DFT-r2SCAN gives chalcopyrite Ga2AsP in I-42d (at 600 K) a frequency below which phonons contribute 50% of κL of 54 cm⁻¹ and a frequency below which phonons contribute 90% of κL of 123 cm⁻¹.

SCAN gives tetragonal LuNbO4 in I41/amd a hole conductivity effective mass (directional harmonic mean) of 1.462 m₀.

DFT-r2SCAN gives GdCuW2O8 in P-1 a spontaneous magnetization of 0.54 T.

DFT-HSE06 predicts that CsSrH2F in P4/mmm has a calculated bandgap of 3.76 eV.

DFT-r2SCAN gives the (010) surface plane of monoclinic La2Mo3O12 in C2/c (outermost layer 2 O, subsurface 4 O) a calculated surface bandgap Eg of 4.03 eV.

DFT-r2SCAN gives orthorhombic Mg2AlTaN4 in Pmn21 a shortest Al–N bond length of 1.89 Å, a shortest Ta–N bond length of 1.93 Å and a shortest Mg–N bond length of 2.06 Å.

DFT-r2SCAN predicts that monoclinic CuSnTeO6 in C2/c has a 46 component of the elastic stiffness tensor in Voigt notation of 3.4 GPa.

r2SCAN with spin–orbit coupling gives cubic AgZnMn4Se8 in F-43m a spin magnetization of 0.57 T.

DFT-HSE06 gives orthorhombic Sn(SCN)F in Pnma an electronic contribution to the dielectric constant of 3.86, an optical index n of 1.96, a birefringence of 0.196, a reflectance R (hν < Eg) of 0.106 and an electronic polarizability of 11.3 Å³ per formula unit.

rVV10 gives a 2D sheet of monoclinic SbSeO in C2 (3 layers) a cleavage energy of 0.54 J m-2.

DFT-r2SCAN gives Sr3Y(BO3)3 in R-3 a bulk modulus K of 60 GPa.

r2SCAN+rVV10 gives Ir2VO7 in P4/nmm a formation energy of -1.16 eV per atom.

DFT-HSE06 gives tetragonal CdSn4Se5 in I4/m (+1.5% biaxial strain in the (001) plane, other dimensions held) a calculated Eg (direct) of 0.420 eV.

r2SCAN+rVV10 gives orthorhombic CuInTeS in I212121 (at 300 K) a lattice heat conductivity of 5.4 W m-1 K-1, an isotopically pure κph of 5.5 W m-1 K-1, a lattice thermal conductivity κL for 100 nm grains of 2.7 W m-1 K-1, a lattice thermal diffusivity of 3.5 mm²/s, a ρc_v of 1.56 MJ/(m³ K) and a heat-capacity-weighted anharmonic linewidth-to-frequency ratio in percent of 1.9.

r2SCAN+rVV10 predicts that monoclinic La6Ge3TeSe2 in C2/m has a ρ × λ (worst axis) of 229 ×10⁻¹⁶ Ω m².

r2SCAN+rVV10 gives MoTlOCl4 in C2 a hole conductivity effective mass (directional harmonic mean) of 1.087 m₀ and a largest local magnetic moment (spin contribution) of 0.467 μB.

DFT-r2SCAN gives triclinic Ca2ZrTiSi2O10 in P-1 a square root of the per-axis mean-square displacement (MSD) of Ca at 298 K of 0.104 Å, a square root of the per-axis mean-square displacement (MSD) of Zr at 298 K of 0.065 Å, a square root of the per-axis mean-square displacement (MSD) of Ti at 298 K of 0.066 Å, a square root of the per-axis mean-square displacement (MSD) of Si at 298 K of 0.063 Å and a square root of the per-axis mean-square displacement (MSD) of O at 298 K of 0.082 Å.

DFT-r2SCAN gives rhombohedral KNaF2 in R-3m an ab-plane effective electron mass of 0.55 m₀ and an effective mass of electrons along the crystallographic c axis of 0.59 m₀.

WC predicts that monoclinic Ga4TeS3Se2 in Cm has a hole conductivity effective mass (directional harmonic mean) of 0.465 m₀.

DFT-r2SCAN predicts that tetragonal NbV3W4 in P4/mmm has an interband ε2 averaged over 800–2500 nm of 29.

r2SCAN+rVV10 predicts that BaAlGe in P-6m2 has a net magnetic moment μ of 0.00 μB/atom.

DFT-r2SCAN predicts that tetragonal La2Pd2Ag in P4/mbm has a plasma frequency along the a axis of 3.4 eV and a plasma frequency ωp along c of 3.7 eV.

HSEsol predicts that LiRbKSb in F-43m (remark: doubtful) has a hole conductivity effective mass (directional harmonic mean) of 1.578 m₀.

r2SCAN+rVV10 gives rock-salt NiO(100) on tetragonal Pb2ZrTiO6(110) [perovskite (100)] a W_sep of 2.30 J m-2, a closest atomic contact across the interface of 2.10 Å and a potential step due to the interface dipole of 0.58 eV.